DFT results

Within DFT-PBE, ScInN₂ (scandium indium nitride) in C2/m, no. 12 is found to have a volume of the conventional unit cell of 197.0 Å³, a number of formula units Z of 4 and a volume per atom of 12.31 Å³. MgCdV₂O₆ (magnesium cadmium vanadium oxide) in P2₁/m, no. 11 was studied in DFT-r2SCAN, where its volume of the conventional unit cell equals 247.8 Å³, its number of formula units Z equals 2 and its volume per atom equals 12.39 Å³.